Simulation summary

Formula	Space group	Theory	Result
TiRb2Br2Cl4	I4/mmm	r2SCAN+D3(BJ)	average high-frequency dielectric constant 3.445; orientationally averaged refractive index in the long-wavelength limit 1.856; n_e − n_o 0.083
GaIn2ScN4	C2/m	r2SCAN+D3(BJ)	average high-frequency dielectric constant 8.619; orientationally averaged refractive index in the long-wavelength limit 2.936